Computed values

When ordered Sr0.5Ca0.5AuAs (space group Pnnm, no. 58) is calculated with r2SCAN+rVV10, the volume of the unit cell (12 atoms) is 278.4 Å³.